Calculated properties

optB88-vdW predicts that δ-Pd2Al3 (space group P-3m1) (at 1.5 GPa) has a frequency of the lowest Γ-point optical mode (negative values denote imaginary frequencies) of 132.2 cm⁻¹.
PET-OMat-S (machine-learned potential) predicts that ordered ScZnSi0.5Ge0.5 (space group P-6m2) has a frequency of the lowest Γ-point optical mode (negative values denote imaginary frequencies) of 31.21 cm⁻¹.